At the r2SCAN level, ZrAuAl₅ (P4/mmm, no. 123) shows a unit cell volume of 124.1 Å³ and a number of formula units Z of 1. According to vdW-DF, TlInS₃ (R3m, no. 160) has a unit cell volume (hexagonal axes, 15 atoms) of 387.6 Å³. According to MACE-MPA-0 (machine-learned potential), ScGaAlN₃ (Imm2, no. 44) has a unit cell volume (12 atoms) of 119.8 Å³. According to r2SCAN, SnP2O7 (P-1) has a unit cell volume of 271.2 Å³, a number of formula units Z of 2 and a volume per atom of 13.56 Å³. According to r2SCAN, SiGe (Imm2) has a unit cell volume of 256.2 Å³ and a number of formula units Z of 6. At the r2SCAN level, In₃Ga₄AlAs₈ (Pm, no. 6) shows a unit cell volume of 398.0 Å³ and a number of atoms in the cell of 16. At the MACE-MPA-0 (machine-learned potential) level, Si₃Ge₅ (Cm, no. 8) shows a unit cell volume of 370.3 Å³, a number of atoms in the cell of 16 and a volume per atom of 23.14 Å³. At the r2SCAN level, K₂V₃O₈ (P4bm, no. 100) shows a unit cell volume of 414.4 Å³ and a number of atoms in the cell of 26. At the rigid-ion Morse (force field) level, ZrSi₂O₆ (P3̄1m, no. 162) shows a unit cell volume (Z = 1) of 87.48 Å³. At the PBE+D3 level, LuNaSSe (I41md) shows a unit cell volume of 356.7 Å³ and a number of atoms in the cell of 16. According to r2SCAN, lithium rubidium molybdate (R3c, no. 161) has a unit cell volume (hexagonal axes) of 788.8 Å³ and a number of atoms in the cell of 42. At the PBEsol level, V₃Fe (Pm3̄n, no. 223) shows a unit cell volume of 96.64 Å³ and a number of atoms in the cell of 8.